With r2SCAN meta-GGA, we obtain for GeO6SbSc in No. 102 an electrons per atom (filled shells, Sb 5s) of 0.7, a band centre from the valence band top (filled shells, Sb 5s) of -8.55 eV, an electrons per atom (filled shells, Sb 5p) of 1.1, a band centre from the valence band top (filled shells, Sb 5p) of -5.05 eV, an electrons per atom (filled shells, O 2p) of 5.0 and a band centre from the valence band top (filled shells, O 2p) of -2.81 eV. With r2SCAN+rVV10, we obtain for La7As5Te in Cmcm an electrons per atom (filled shells, La 5d) of 2.0, an electrons per atom (filled shells, La 4f) of 0.1, a band centre from the Fermi level (filled shells, La 4f) of -2.10 eV, an electrons per atom (filled shells, As 4s) of 1.5, a band centre from the Fermi level (filled shells, As 4s) of -10.41 eV and an electrons per atom (filled shells, As 4p) of 3.7. Calculations on CCuFeSc2 in No. 123 with r2SCAN meta-GGA yield an electrons per atom (filled shells, C 2p) of 3.6 and a band centre from the Fermi level (filled shells, C 2p) of -3.49 eV. With r2SCAN+rVV10, we obtain for Cl6I2Pu in No. 15 an electrons per atom (filled shells, Pu 6d) of 2.1, an electrons per atom (filled shells, Pu 5f) of 4.9, a band centre from the valence band top (filled shells, Pu 5f) of -2.06 eV, an electrons per atom (filled shells, I 5p) of 4.7, a band centre from the valence band top (filled shells, I 5p) of -1.58 eV and an electrons per atom (filled shells, Cl 3p) of 5.2. Calculations on B2GaNi6 in No. 71 with r2SCAN meta-GGA yield an electrons per atom (filled shells, B 2p) of 2.7 and a band centre from the Fermi level (filled shells, B 2p) of -5.43 eV. Calculations on Ca2CrO6Ru in No. 12 with r2SCAN+U yield an electrons per atom (filled shells, Cr 3d) of 4.1, a band centre from the valence band top (filled shells, Cr 3d) of -2.70 eV, an electrons per atom (filled shells, Ru 4d) of 5.6, a band centre from the valence band top (filled shells, Ru 4d) of -4.57 eV, an electrons per atom (filled shells, O 2p) of 5.1 and a band centre from the valence band top (filled shells, O 2p) of -3.38 eV. With r2SCAN meta-GGA, we obtain for Ni2Zn20Zr in No. 227 an electrons per atom (filled shells, Zr 4d) of 4.1, a band centre from the Fermi level (filled shells, Zr 4d) of -1.97 eV, an electrons per atom (filled shells, Ni 3d) of 9.1, a band centre from the Fermi level (filled shells, Ni 3d) of -2.31 eV, an electrons per atom (filled shells, Zn 3d) of 10 and a band centre from the Fermi level (filled shells, Zn 3d) of -7.81 eV. With r2SCAN meta-GGA, we obtain for ScPdGa2 in Pnma an electrons per atom (filled shells, Sc 3d) of 1.8, a band centre from the Fermi level (filled shells, Sc 3d) of -1.94 eV, an electrons per atom (filled shells, Pd 4d) of 9.3, a band centre from the Fermi level (filled shells, Pd 4d) of -3.46 eV, an electrons per atom (filled shells, Ga 4s) of 1.1 and a band centre from the Fermi level (filled shells, Ga 4s) of -6.80 eV. With r2SCAN meta-GGA, we obtain for RbBi2(SeO3)F5 in P21/c an electrons per atom (filled shells, Se 4p) of 2.1, a band centre from the valence band top (filled shells, Se 4p) of -4.89 eV, an electrons per atom (filled shells, O 2p) of 4.9, a band centre from the valence band top (filled shells, O 2p) of -2.86 eV, an electrons per atom (filled shells, F 2p) of 5.7 and a band centre from the valence band top (filled shells, F 2p) of -3.19 eV. With r2SCAN meta-GGA, we obtain for matlockite-type calcium fluorochloride an electrons per atom (filled shells, Cl 3p) of 5.8, a band centre from the valence band top (filled shells, Cl 3p) of -0.95 eV, an electrons per atom (filled shells, F 2p) of 5.8 and a band centre from the valence band top (filled shells, F 2p) of -2.96 eV. Calculations on Mg3CdTe4 in P-43m with r2SCAN+rVV10 yield an electrons per atom (filled shells, Cd 4d) of 10, a band centre from the valence band top (filled shells, Cd 4d) of -7.81 eV, an electrons per atom (filled shells, Te 5s) of 1.9, a band centre from the valence band top (filled shells, Te 5s) of -10.16 eV, an electrons per atom (filled shells, Te 5p) of 5.3 and a band centre from the valence band top (filled shells, Te 5p) of -1.52 eV. Calculations on C2H4N8O2Zn in No. 15 with r2SCAN+rVV10 yield an electrons per atom (filled shells, N 2p) of 3.4, a band centre from the valence band top (filled shells, N 2p) of -3.71 eV, an electrons per atom (filled shells, H 1s) of 0.4 and a band centre from the valence band top (filled shells, H 1s) of -6.64 eV. Calculations on Pt2Zn2Zr in No. 139 with r2SCAN meta-GGA yield an electrons per atom (filled shells, Zr 4d) of 2.9, a band centre from the Fermi level (filled shells, Zr 4d) of -3.15 eV, an electrons per atom (filled shells, Pt 5d) of 9.1, a band centre from the Fermi level (filled shells, Pt 5d) of -3.77 eV, an electrons per atom (filled shells, Zn 3d) of 10 and a band centre from the Fermi level (filled shells, Zn 3d) of -7.60 eV. With r2SCAN meta-GGA, we obtain for BaO6SbTa in No. 163 an electrons per atom (filled shells, Sb 5p) of 1.0, a band centre from the valence band top (filled shells, Sb 5p) of -4.11 eV, an electrons per atom (filled shells, O 2p) of 5.0 and a band centre from the valence band top (filled shells, O 2p) of -1.80 eV. Calculations on RbCuCl4 in P21/c with r2SCAN+rVV10 yield an electrons per atom (filled shells, Rb 4p) of 6.0, a band centre from the valence band top (filled shells, Rb 4p) of -8.42 eV, an electrons per atom (filled shells, Cu 3d) of 9.2, a band centre from the valence band top (filled shells, Cu 3d) of -2.85 eV, an electrons per atom (filled shells, Cl 3p) of 5.5 and a band centre from the valence band top (filled shells, Cl 3p) of -1.66 eV. Calculations on Fe2La2Mn in No. 12 with r2SCAN meta-GGA yield an electrons per atom (filled shells, Fe 3d) of 6.7 and a band centre from the Fermi level (filled shells, Fe 3d) of -2.39 eV. Calculations on Al2AuHf2Ni3 in No. 156 with r2SCAN meta-GGA yield an electrons per atom (filled shells, Al 3p) of 2.6 and a band centre from the Fermi level (filled shells, Al 3p) of -3.29 eV. Calculations on Ag2NpS4Tl2 in No. 12 with r2SCAN meta-GGA yield an electrons per atom (filled shells, Np 5f) of 4.0, a band centre from the valence band top (filled shells, Np 5f) of -0.95 eV, an electrons per atom (filled shells, S 3p) of 4.6 and a band centre from the valence band top (filled shells, S 3p) of -2.53 eV. Calculations on GdP2S6Tl in No. 4 with r2SCAN+rVV10 yield an electrons per atom (filled shells, P 3p) of 2.9, an electrons per atom (filled shells, S 3p) of 4.5 and a band centre from the valence band top (filled shells, S 3p) of -2.69 eV. Calculations on Ag2TaF8 in C2/m with r2SCAN+rVV10 yield an electrons per atom (filled shells, Ag 4d) of 9.6, a band centre from the Fermi level (filled shells, Ag 4d) of -1.81 eV, an electrons per atom (filled shells, Ta 5d) of 2.0, a band centre from the Fermi level (filled shells, Ta 5d) of -6.28 eV, an electrons per atom (filled shells, F 2p) of 5.6 and a band centre from the Fermi level (filled shells, F 2p) of -4.53 eV. With r2SCAN meta-GGA, we obtain for V3Mn4Ge in Pmmm an electrons per atom (filled shells, Ge 4p) of 3.4 and a band centre from the Fermi level (filled shells, Ge 4p) of -4.09 eV. Calculations on Ca4GaRh in No. 15 with r2SCAN meta-GGA yield an electrons per atom (filled shells, Rh 4d) of 9.0, a band centre from the Fermi level (filled shells, Rh 4d) of -1.97 eV, an electrons per atom (filled shells, Ga 4s) of 1.7, a band centre from the Fermi level (filled shells, Ga 4s) of -5.80 eV, an electrons per atom (filled shells, Ga 4p) of 3.5 and a band centre from the Fermi level (filled shells, Ga 4p) of -1.10 eV. With r2SCAN+rVV10, we obtain for C11H5F4NO in No. 2 an electrons per atom (filled shells, C 2p) of 2.5, a band centre from the valence band top (filled shells, C 2p) of -5.47 eV, an electrons per atom (filled shells, H 1s) of 0.6, a band centre from the valence band top (filled shells, H 1s) of -6.66 eV, an electrons per atom (filled shells, O 2p) of 4.7 and a band centre from the valence band top (filled shells, O 2p) of -3.30 eV. Calculations on Ca2InZn3 in No. 8 with r2SCAN meta-GGA yield an electrons per atom (filled shells, Zn 3d) of 10, a band centre from the Fermi level (filled shells, Zn 3d) of -7.29 eV, an electrons per atom (filled shells, In 5s) of 1.6, a band centre from the Fermi level (filled shells, In 5s) of -5.61 eV, an electrons per atom (filled shells, In 5p) of 3.6 and a band centre from the Fermi level (filled shells, In 5p) of -1.97 eV.